HSE06 gives barium gold arsenide (Ba₂AuAs) [No. 225] a volume of the conventional unit cell (Z = 4) of 511.0 Å³ and a volume per atom of 31.94 Å³.

PBEsol gives MgHF [No. 65] a volume of the conventional unit cell (Z = 4) of 126.4 Å³.

SevenNet-0 (machine-learned potential) predicts that lead cadmium telluride (Pb₅CdTe₆) [No. 12] has a volume of the conventional unit cell of 822.6 Å³, a number of formula units Z of 2 and a volume per atom of 34.27 Å³.

r²SCAN+rVV10 predicts that cubic spinel Al₂ZnS₄ has a volume of the conventional unit cell (56 atoms) of 996.2 Å³ and a volume per atom of 17.79 Å³.

PBEsol gives rhenium nickel antimonide (ReNiSb) [No. 216] a volume of the conventional unit cell (12 atoms) of 197.4 Å³.

MACE-MPA-0 (machine-learned potential) gives Mn₅Ga₆ intermetallic [No. 71] a volume of the conventional unit cell (22 atoms) of 316.3 Å³.

GFN1-xTB (tight binding) predicts that CaMgTi4O8 [Amm2] has a volume of the conventional unit cell of 228.9 Å³ and a number of atoms in the cell of 28.

PET-OMat-S (machine-learned potential) gives BaCaPd intermetallic [No. 11] a volume of the conventional unit cell of 229.6 Å³ and a number of formula units Z of 2.